Calculated properties

At the r2SCAN level, B4 Cr1 V1 (P6/mmm) shows a total spin moment per formula unit of 0.00 μB.
At the r2SCAN+rVV10 level, Ga8SnGeSb4Te2 (P-42m) shows a total magnetic moment of 0.00 μB/formula unit.
According to PBE+U, NaLiCo2O3 (P212121) has a total spin moment of 0.00 μB/formula unit.
According to HSE06+D3, (NH4)8(BrO4)(IO4)7 (C2) has a magnetic moment of 0.00 μB per formula unit.
According to r2SCAN+rVV10, O1 Si1 Yb3 (Pnma) has a magnetic moment of 0.00 μB/formula unit.
According to HSEsol, PbRu2ZrO6 (P4/mmm) (remark: another spin order may be lower) has a magnetic moment per formula unit of 2.0 μB.
At the r2SCAN+rVV10 level, Ho1 Mn1 P1 S1 (Pmn2_1) (remark: 4f moments left out) shows a total magnetic moment per formula unit of 0.00 μB.
According to HSE06, Nb3 O8 V1 (Cmmm) (remark: other calculations of this phase find no net moment) has a total spin moment per formula unit of 4.00 μB.